Calculations on rock-salt lithium chloride (Fm-3m) with PBE+D3 yield a volume of the unit cell (8 atoms) of 131.4 Å³.
With DFT-HSE06, we obtain for KNaAu2S4 (C2/m) a volume of the unit cell of 409.8 Å³, a number of atoms in the cell of 16 and a volume per atom of 25.61 Å³.
With rVV10, we obtain for OsOBr2 (Immm) a volume of the unit cell of 170.7 Å³, a number of atoms in the cell of 8 and a volume per atom of 21.34 Å³.
Calculations on Ti2Ni5Ir (Pbam) with DFT-r2SCAN yield a volume of the unit cell (Z = 2) of 191.0 Å³.
With DFT-PBEsol, we obtain for BaSr2Hf3O9 (P4/mmm) a volume of the unit cell (15 atoms) of 208.7 Å³.
With DFT-PBE, we obtain for hexagonal PrH3O3 a volume of the unit cell (Z = 2) of 138.3 Å³.
With PET-OMat-S (machine-learned potential), we obtain for Au4In (I4/m) a volume of the unit cell of 187.2 Å³ and a number of formula units Z of 2.
Calculations on Nb3Pd (Pm-3n) with TM yield a volume of the unit cell (8 atoms) of 136.9 Å³ and a volume per atom of 17.12 Å³.
Calculations on Te2MoO9 (P-3m1) with PET-OMAD-S (machine-learned potential) yield a volume of the unit cell (12 atoms) of 173.3 Å³.
With DFT-r2SCAN, we obtain for Y2CoGe4 (Amm2) a volume of the unit cell (14 atoms) of 268.2 Å³.
Calculations on Pb2HfTiO6 (Fm-3m) with SevenNet-l3i5 (machine-learned potential) yield a volume of the unit cell of 535.1 Å³ and a number of atoms in the cell of 40.
With DFT-r2SCAN, we obtain for Sr2MgSb2 (Cmc21) a volume of the unit cell of 686.2 Å³ and a number of atoms in the cell of 20.